Within DFT-r2SCAN, Na2CoTe2F (space group P-3m1) is found to have an energy above hull of 120 meV/atom, a cohesive energy of 3.26 eV/atom, a states at Fermi level of 0.15 per eV per atom, an unenhanced Sommerfeld coefficient of 2.10 mJ/(mol K²), a density of 5.21 g/cm³ and a formation energy with spin-orbit coupling of -1.205 eV/atom.